{"formula": "NpAgSrTe3", "sg": "P2_1/m", "xc": "r²SCAN+rVV10", "E_coh [eV atom⁻¹]": 4.20, "D_calc [g/cm³]": 6.92, "heat of formation with spin-orbit effects included [eV atom⁻¹]": -1.234}
{"formula": "CsCl3", "sg": "R-3m", "xc": "AFQMC", "E_coh [eV atom⁻¹]": 2.419}
{"formula": "PtBa6P2", "sg": "C2/m", "xc": "r²SCAN+rVV10", "E_coh [eV atom⁻¹]": 3.83, "D_calc [g/cm³]": 4.14, "heat of formation with spin-orbit effects included [eV atom⁻¹]": -0.866}
{"formula": "AgLa2O", "sg": "Cmcm", "xc": "DFT (r2SCAN)", "E_coh [eV atom⁻¹]": 4.98, "D_calc [g/cm³]": 7.39}
{"formula": "antimony telluride", "sg": "C2/m", "xc": "r²SCAN+rVV10", "E_coh [eV atom⁻¹]": 2.71, "D_calc [g/cm³]": 6.26, "heat of formation with spin-orbit effects included [eV atom⁻¹]": -0.086, "experiment": "Sb2Te3 (R-3m): cohesive energy 2.53 eV per atom (heats of formation), density 6.29 g/cm³ (solid at its melting point), formation enthalpy -14 kcal/mol, or -0.121 eV/atom (reduced to 298 K from high-temperature data, EMF)"}
{"formula": "Ba2Sr4Ca", "sg": "C2/m", "xc": "DFT (r2SCAN)", "E_coh [eV atom⁻¹]": 1.85, "D_calc [g/cm³]": 2.72}
{"formula": "Pu3PN3", "sg": "R-3", "xc": "DFT (r2SCAN)", "E_coh [eV atom⁻¹]": 5.32, "D_calc [g/cm³]": 10.45}
{"formula": "Sr7Ba5", "sg": "Pmm2", "xc": "DFT (r2SCAN)", "E_coh [eV atom⁻¹]": 1.91, "D_calc [g/cm³]": 2.92}
{"formula": "NpTlNaS3", "sg": "P2_1/m", "xc": "r²SCAN+rVV10", "E_coh [eV atom⁻¹]": 4.35, "D_calc [g/cm³]": 6.21, "heat of formation with spin-orbit effects included [eV atom⁻¹]": -1.380}
{"formula": "Mn5NaS8", "sg": "P1", "xc": "DFT (r2SCAN)", "E_coh [eV atom⁻¹]": 3.87, "D_calc [g/cm³]": 3.41}
{"formula": "Ga3BP4", "sg": "Pmm2", "xc": "AFQMC", "E_coh [eV atom⁻¹]": 4.009}